Computed values

DFT (PBE) gives Hf3O8V (Cm) a unit cell volume (24 atoms) of 336.2 Å³ and a volume per atom of 14.01 Å³.

DFT-LDA gives AsFe2Ga (P2_1) a volume of the unit cell of 94.50 Å³ and a number of atoms in the cell of 8.

DFT-LDA gives DyAs (Fm-3m) a unit cell volume of 182.7 Å³ and a number of formula units Z of 4.

MACE-MPA-0 (machine-learned potential) gives GeSiO4 (P21) a cell volume (12 atoms) of 190.4 Å³.

DFT (r2SCAN) predicts that H3Pr (Pmmn) has a unit cell volume of 419.6 Å³ and a number of formula units Z of 10.

SevenNet-0 (machine-learned potential) gives spinel In2MnO4 (remark: not the ground state) a conventional cell volume of 772.8 Å³ and a number of atoms in the cell of 56.

DFT (r2SCAN) gives Mg3Au2In (Pmc21) a unit cell volume (12 atoms) of 235.0 Å³ and a volume per atom of 19.58 Å³.

DFT (r2SCAN) gives tetragonal AgInSe2 a cell volume of 449.2 Å³, a number of atoms in the cell of 16 and a volume per atom of 28.07 Å³.

DFT (PBEsol) gives Li2NaSSe3Ta (Cm) a conventional cell volume (16 atoms) of 534.7 Å³.

DFT (r2SCAN) predicts that CsLaMo2O8 (P-3m1) has a cell volume of 273.7 Å³ and a number of formula units Z of 1.

r2SCAN+rVV10 gives K3Sb2ScSe6 (C2/m) a volume of the unit cell of 666.7 Å³, a number of atoms in the cell of 24 and a volume per atom of 27.78 Å³.

r2SCAN+rVV10 predicts that Br4LiSc (Pmc2_1) has a unit cell volume (12 atoms) of 317.9 Å³ and a volume per atom of 26.49 Å³.

PET-OMAD-S (machine-learned potential) predicts that GaP (Pa-3) has a cell volume of 294.5 Å³ and a number of atoms in the cell of 16.

PET-MAD-S 1.6 (machine-learned potential) predicts that Ba2Ag2CS (P-6m2) has a unit-cell volume (6 atoms) of 144.9 Å³.

DFT (r2SCAN) gives AlGa3Se6 (R3) a conventional cell volume (hexagonal axes) of 638.6 Å³ and a number of formula units Z of 3.

DFT (PBEsol) predicts that AuNa4P2Rb (R-3m) has a volume of the unit cell (hexagonal axes, 24 atoms) of 606.9 Å³ and a volume per atom of 25.29 Å³.